Calculations on LiScPu₂O₈ (space group Cmmm) with DFT (r2SCAN) yield a ΔEf of -2.83 eV/atom.
Calculations on Sr₂CaPd₇B₂ (space group R3̄m) with DFT (r2SCAN) yield a palladium 4d occupation number per atom of 9.3, a centre of gravity of the occupied Pd 4d states with respect to the Fermi energy of -3.37 eV, a boron 2p occupation number per atom of 2.5 and a centre of gravity of the occupied B 2p states with respect to the Fermi energy of -4.56 eV.
Calculations on the (100) surface of Fe3Al2Si4 (space group Cmcm) (ending in Fe3Al2Si4 over Fe3Al2Si4) with DFT (r2SCAN) yield a scalar surface stress ½ Tr f (positive if tensile) of 1.4 N/m.
With r²SCAN+U, we obtain for MgGaCrO₄ (space group P4₁22) a ratio of bulk to shear moduli (K/G) of 2.00, a longitudinal speed of sound of 8.21 km/s, a shear wave velocity of 4.50 km/s, a mean sound velocity vm of 5.02 km/s, a Debye temperature of 691 K and a theoretical minimum κL of 2.0 W/(m K).
With r²SCAN+rVV10 with HSE06 band edges, we obtain for a Mo₀.₂₅W₀.₇₅S₂/MoTeS heterobilayer (remark: this method failed a lab check: barrier for holes) a VBO (MoTeS − Mo₀.₂₅W₀.₇₅S₂) of -0.237 eV.
Calculations on a-Si₃₂.₃Sc₄O₄₉.₇N₁₄ with hybrid DFT (HSE06) (remark: a learned potential made the glass) yield a calculated band gap including tail states of 4.574 eV.
Calculations on SrCa₃Ru₂O₈ (space group Iba2) with hybrid DFT (HSE06) yield a calculated band-gap energy of 0.00 eV.
Calculations on the (101̄0) surface plane of MnNi₃Ga₂ (space group P3̄m1) (7.0 Å thick film) with DFT (r2SCAN) yield a work function Φ of 4.70 eV.
With DFT (r2SCAN), we obtain for MgIn₂SnO₆ (space group R3) a VB1–VB2 splitting of 0.00 eV.
Calculations on CdSO₄·H₂O (space group P2₁/c) (at a temperature of 300 K) with DFT (r2SCAN) yield a cubic force at classical thermal amplitudes (% of harmonic) of 15.
With hybrid DFT (HSE06), we obtain for the Zn_{Cu}–Na_{Cu} pair in cuprous oxide (Cu₂O) (space group Pn3̄m) an E_bind for Fermi level at the valence band maximum (> 0 is attractive) of 0.15 eV, an E_bind for Fermi level in the middle of the gap (> 0 is attractive) of 0.15 eV, an E_bind for Fermi level at the conduction band minimum (> 0 is attractive) of 0.36 eV and an E_bind for neutral defects (> 0 is attractive) of 0.15 eV.
Calculations on the Ti₂CCl₂–1L phosphorene interface with r²SCAN+rVV10 yield an unrelaxed W_sep of 0.260 J/m^2, an interlayer distance of 3.446 Å, a work function Φ of the contact of 4.654 eV and an E_vac(with sheet) − E_vac(without sheet) of 0.087 eV.
Calculations on niobium monosulfide (NbS) (space group Cmcm) with DFT-PBEsol yield an electron-phonon coupling constant λ of 1.095 and an electron mean free path at room temperature of 2.469 nm.
Calculations on mozartite CaMnSiO₄(OH) with r²SCAN+U yield a manganese 3d occupation number per atom of 4.9, an occupied Mn 3d band center relative to the valence band maximum of -3.87 eV, a hydrogen 1s occupation number per atom of 0.3, an occupied H 1s band center relative to the valence band maximum of -8.70 eV, a silicon 3p occupation number per atom of 0.9 and an occupied Si 3p band center relative to the valence band maximum of -5.63 eV.
Calculations on BiOI(001) on LaOF(001) with r²SCAN+rVV10 yield a separation work of 0.484 J/m^2, a shortest nearest-neighbor distance across the interface of 3.33 Å and a potential step due to the interface dipole of -0.415 eV.
Calculations on Y3PdAl3Ge2 (space group P-62m) with hybrid DFT (HSE06) yield a calculated band-gap energy of 0.00 eV.
With r²SCAN+U, we obtain for Cu3WO6 (space group Pa-3) (temperature: 300) (remark: without scattering by spins) a phonon thermal conductivity κph in the direction where it is highest, from the Boltzmann equation with r2SCAN+U at room temperature of 1.48 W/(m K), a r2SCAN+U BTE mean phonon thermal conductivity at room temperature neglecting phonon-isotope scattering of 1.48 W/(m K), an a-axis lattice thermal conductivity κ_lat at room temperature (r2SCAN+U, phonon BTE) of 1.48 W/(m K), a lattice thermal conductivity along the b axis at room temperature (BTE, r2SCAN+U) of 1.48 W/(m K) and a c-axis lattice thermal conductivity at room temperature from the Boltzmann transport equation with r2SCAN+U of 1.48 W/(m K).
Calculations on PdNi₂Au₂In (space group P3m1) with SevenNet-l3i5 (machine-learned potential) yield a ΔEf of -0.05 eV/atom.
Calculations on CsCl-type IrAl with the Boltzmann equation for a metal (on r²SCAN's electron-phonon coupling, with PBEsol's spin-orbit correction) yield an electron λ_mfp (300 K, r2SCAN, any SOC correction applied) of 95.0 nm, a phonon-limited electrical resistivity at room temperature (r2SCAN, including any spin-orbit correction) of 4.50 micro-ohm cm, a r2SCAN resistivity of a square wire of width 8 nm at room temperature, including any spin-orbit correction of 42.1 micro-ohm cm, a Drude transport lifetime τtr at room temperature of 68.9 fs, a ρ_max/ρ_min over directions (r2SCAN, SOC-corrected where applicable) of 1.00 and a r2SCAN electron-phonon resistivity at room temperature in the lowest-resistivity direction, including any SOC correction of 4.50 micro-ohm cm.
With DFT (r2SCAN), we obtain for CeMgTl (space group P6̄2m) an ωp of 0.57 eV, a root-mean-square Fermi velocity of 2.66 ×10⁵ m/s, a ρ0 × λ of 437 ×10⁻¹⁶ Ω m², a minimum unscreened plasma frequency of 0.38 eV, a largest principal plasma frequency of 0.84 eV and a resistivity–mean free path product along the best axis of 228 ×10⁻¹⁶ Ω m².
Calculations on Pd_{Bi} in Bi₂MoO₆ (space group Aea2) with r²SCAN, against HSE06's band edges yield a donor ionization energy of 2.01 eV, an acceptor ionization energy of 1.20 eV, a deepest defect energy level (above the VBM or below the CBM, whichever is closer) of 1.20 eV, a defect-related photoluminescence (PL) peak energy of 1.18 eV and a classical capture barrier of 0.44 eV.
With DFT (r2SCAN), we obtain for antiperovskite Fe₃PdN a wavenumber of the lowest-lying optical phonon at the Brillouin zone centre (negative if imaginary) of 160.6 1/cm.
Calculations on ZrNi₄Au (space group F4̄3m) with DFT (r2SCAN) yield a G of 95.8 GPa, a modulus of elasticity of 248 GPa, a Poisson's ratio σ of 0.30, a density of 11.1 g/cm³, a bulk modulus B of 202 GPa and a universal anisotropy index A^U of 0.06.
With DFT (r2SCAN), we obtain for BaMg₃Pb₂ (space group C2/m) a ⟨q_Bader⟩(Ba) of 1.27 e, a ⟨q_Bader⟩(Mg) of 1.25 e and a ⟨q_Bader⟩(Pb) of -2.51 e.
Calculations on Nd(SH)₂Cl (space group P2₁/m) with hybrid DFT (HSE06) (remark: 4f levels left out) yield a calculated band-gap energy of 3.59 eV.
Calculations on Rb₂WBr₆ (space group C2/m) with r²SCAN+U+rVV10 yield an E_above_hull of 0.0 meV atom⁻¹ and a density of 4.83 g/cm³.
With DFT (r2SCAN), we obtain for Zr₃Zn₂ (space group P4/mmm) a B0 of 108 GPa.
With r²SCAN+rVV10, we obtain for MnTi₂Te₆ (space group C2/m) a ⟨q_Bader⟩(Mn) of 0.87 e, a ⟨q_Bader⟩(Ti) of 1.49 e and a ⟨q_Bader⟩(Te) of -0.64 e.
Calculations on TiPt₂S₂Se₄ (space group C2/m) (lattice fixed to that of HfPt₂S₂Se₄) with r²SCAN+D3(BJ) yield a wavenumber of the lowest-lying optical phonon at the Brillouin zone centre (negative if imaginary) of -122.9 1/cm.
Calculations on W₂CoB₂ (space group Immm) with DFT (r2SCAN) yield a vibrational contribution to the free energy at 50 K of 64 meV atom⁻¹, a vibrational contribution to the free energy at 100 K of 62 meV atom⁻¹, a vibrational contribution to the free energy at 200 K of 53 meV atom⁻¹, a vibrational contribution to the free energy at 298 K of 36 meV atom⁻¹, a vibrational contribution to the free energy at 600 K of -53 meV atom⁻¹ and a vibrational contribution to the free energy at 1000 K of -226 meV atom⁻¹.
With DFT-PBEsol, we obtain for Al₅N₂P₃ (space group Imm2) a volume per atom of 15.7 Å3/atom.
Calculations on cinnabar-type HgSe (space group P3221) with HSE06+D3(BJ) yield a calculated maximum gap around the Fermi energy of 1.240 eV and a calculated highest occupied to lowest unoccupied eigenvalue gap of 1.240 eV. As measured, HgSe (F-43m) has a band gap of 0.0 eV (zero-gap material).